Computed values

Formula, Symmetry, Method, ΔHf [eV per atom]
TaCoNiGa, F-43m, BLYP, -0.23